First-principles data

F1 K2 O3 Sb1 (I4mm, no. 107) was studied in GGA-PBEsol (remark: without LO-TO splitting), where its top optical phonon equals 686 cm-1.

V2 W1 (Fd-3m, no. 227) was studied in r²SCAN (remark: without LO-TO splitting), where its top optical phonon equals 458 cm-1.

Within r²SCAN, ordered Ba0.5Ca0.5ZnAl (P-3m1, no. 164) (remark: without LO-TO splitting) is found to have a top optical phonon of 272 cm-1.

Within GGA-PBEsol, Hg1 Na2 S2 Se2 Si1 (Fmm2, no. 42) (remark: without LO-TO splitting) is found to have a top optical phonon of 489 cm-1.

Rb1 S2 Y1 (P63/mmc, no. 194) was studied in HSE (remark: without LO-TO splitting), where its top optical phonon equals 314 cm-1.

Within GGA-PBEsol, Hg1 Li2 Se2 Si1 Te2 (Fmm2, no. 42) (remark: without LO-TO splitting) is found to have a top optical phonon of 401 cm-1.

Within rVV10, Mo2 S1 Se2 Te3 W1 (Cm, no. 8) (remark: without LO-TO splitting) is found to have a top optical phonon of 351 cm-1.

Within GGA-PBEsol, Al2 Ga3 In1 N6 (R3, no. 146) (remark: without LO-TO splitting) is found to have a top optical phonon of 720 cm-1.

Within rVV10, Bi1 P4 Sb3 Te4 (P1, no. 1) (remark: without LO-TO splitting) is found to have a top optical phonon of 376 cm-1.

Cu1 Hf1 Zr2 (P4/mmm, no. 123) ((001) in-plane biaxial strain of +1.6%) was studied in DFT-LDA (remark: without LO-TO splitting), where its top optical phonon equals 185 cm-1.

Within r²SCAN, Fe5Ni (P4/mmm) (-1.5% uniaxial strain along [001]) (remark: not the ground state; without LO-TO splitting) is found to have a top optical phonon of 300 cm-1.

Within HSE, Hg1 Pb1 S4 Zn2 (R3m, no. 160) (remark: without LO-TO splitting) is found to have a top optical phonon of 323 cm-1.

Within r²SCAN, LiY2Ag (P4/mmm) (remark: without LO-TO splitting) is found to have a top optical phonon of 333 cm-1.

Within GGA-PBEsol, LaZnSi3 (I-4m2) (remark: without LO-TO splitting) is found to have a top optical phonon of 353 cm-1.

Within r²SCAN, H6 K2 Li1 N3 (P42/m, no. 84) (remark: without LO-TO splitting) is found to have a top optical phonon of 3456 cm-1.

tetragonal sodium thioantimonate was studied in r²SCAN (remark: without LO-TO splitting), where its top optical phonon equals 392 cm-1.

Within rVV10, I6 Sr2 Zn1 (C2/m, no. 12) (remark: without LO-TO splitting) is found to have a top optical phonon of 223 cm-1.

Se1 V2 (P4/nmm, no. 129) (cell parameters taken from V2Te) was studied in vdW-DF3-opt1 (remark: without LO-TO splitting), where its top optical phonon equals 320 cm-1.

Within GGA-PBEsol, MgTiRhIn (F-43m) (on the lattice of MgTiRhAl) (remark: without LO-TO splitting) is found to have a top optical phonon of 353 cm-1.

Within GGA-PBEsol, Hf1 Mg1 Sb2 Ti2 (I4mm, no. 107) (remark: without LO-TO splitting) is found to have a top optical phonon of 259 cm-1.

Cd1 Hg4 Mg2 S7 (R3m, no. 160) was studied in r²SCAN (remark: without LO-TO splitting), where its top optical phonon equals 381 cm-1.

As1 N6 P1 Zn4 (Cm, no. 8) ((010) in-plane biaxial strain of +1%) was studied in GGA-PBEsol (remark: without LO-TO splitting), where its top optical phonon equals 925 cm-1.

Within GGA-PBEsol, dipotassium ditelluride (Pbam, no. 55) (remark: without LO-TO splitting) is found to have a top optical phonon of 148 cm-1.

ordered ZrS1.5Te0.5 (P3m1, no. 156) ((0001) in-plane biaxial strain of -1%) was studied in r2SCAN+rVV10 (remark: without LO-TO splitting), where its top optical phonon equals 339 cm-1.

Within r²SCAN, Cd1 Eu2 In6 (P-3m1, no. 164) (remark: without LO-TO splitting) is found to have a top optical phonon of 158 cm-1.

Within r²SCAN, As4 B1 In4 P1 (Imm2, no. 44) (remark: without LO-TO splitting) is found to have a top optical phonon of 530 cm-1.

Nb7 Ni1 (R-3m, no. 166) was studied in GGA-PBEsol (remark: without LO-TO splitting), where its top optical phonon equals 243 cm-1.

K2HfI6 (R-3) was studied in r2SCAN+D3(BJ) (remark: without LO-TO splitting), where its top optical phonon equals 152 cm-1.

Ir2 Si1 (Pnma, no. 62) was studied in r²SCAN (remark: without LO-TO splitting), where its top optical phonon equals 371 cm-1.

Within r2SCAN+U, BaMnFeF7 (P21/c) (remark: without LO-TO splitting) is found to have a top optical phonon of 541 cm-1.

Ag1 Cr1 F5 (C2/m, no. 12) was studied in r2SCAN+U (remark: has imaginary modes; without LO-TO splitting), where its top optical phonon equals 540 cm-1.

cubic SrHfO3 (Pm-3m) was studied in r²SCAN (remark: has imaginary modes; without LO-TO splitting), where its top optical phonon equals 589 cm-1.